Computed values

Bi6S2Te7 (C2/m); PET-MAD-S 1.6 (machine-learned potential); unit cell volume 1035 Å³; number of formula units Z 2
TmAgTe2 (I41/amd); r2SCAN+rVV10; volume of the unit cell 452.3 Å³; number of atoms in the cell 16; volume per atom 28.27 Å³
ordered Mg0.2Cd0.2Zn0.6O (Cm); PBE; unit-cell volume (20 atoms) 263.4 Å³
LiThI4 (P-1); r2SCAN+rVV10; volume of the unit cell (Z = 2) 433.2 Å³
Cs2NaNbOF5 (I4mm); r²SCAN; unit cell volume (Z = 2) 347.8 Å³; volume per atom 17.39 Å³
Sc2Co3Al (P63/mmc); MACE-MPA-0 (machine-learned potential); unit cell volume 170.6 Å³; number of atoms in the cell 12; volume per atom 14.21 Å³
BaAg2Ge3 (P6/mmm); HSE06; volume of the unit cell 133.9 Å³; number of formula units Z 1
ScAl2F9 (P-3m1); LDA; unit cell volume 152.2 Å³; number of atoms in the cell 12
Sr2SnTiO6 (P4/mmm); PBE; unit cell volume 130.4 Å³; number of atoms in the cell 10
SrCd2N2 (P-3m1); PBEsol; volume of the unit cell (Z = 1) 81.37 Å³
GdYBi22Cu8O48 (P1); r2SCAN+U; unit cell volume 1179 Å³; number of formula units Z 1
CaCuF6 (P-1); r²SCAN; unit cell volume 100.7 Å³; number of formula units Z 1
rhombohedral perovskite cesium tribromogermanate; r²SCAN; unit-cell volume (hexagonal axes, 15 atoms) 550.6 Å³
rock-salt lithium bromide (Fm-3m); r²SCAN; unit cell volume 162.5 Å³; number of atoms in the cell 8
Lu4C3 (I-43d); SevenNet-l3i5 (machine-learned potential); unit cell volume (28 atoms) 444.4 Å³
cubic perovskite strontium ferrate(IV) (Pm-3m); HSE06; unit cell volume (5 atoms) 56.37 Å³
magnesium germanium nitride (MgGeN2) (R3m); PBE; volume of the conventional unit cell (hexagonal axes) 147.7 Å³; number of formula units Z 3
B4N2PAs (P3m1); r²SCAN; unit cell volume 74.10 Å³; number of formula units Z 1
Ba2NiGe2 (P21/m); r²SCAN; cell volume V 298.3 Å³; number of formula units Z 2; volume per atom 29.83 Å³
AmI3O9 (P21/c); r²SCAN; conventional cell volume (Z = 4) 799.8 Å³
K2Cd2GeAs (P4mm); r²SCAN; conventional cell volume 166.4 Å³; number of formula units Z 1
Rb2Pb2O3 (I213); r2SCAN+rVV10; unit-cell volume (28 atoms) 649.3 Å³; volume per atom 23.19 Å³
Bi2MgSe4 (R-3m); r2SCAN+rVV10; unit cell volume (hexagonal axes) 560.1 Å³; number of atoms in the cell 21
In2AlGaN2As2 (Fmm2); PBEsol; unit-cell volume 585.8 Å³; number of atoms in the cell 32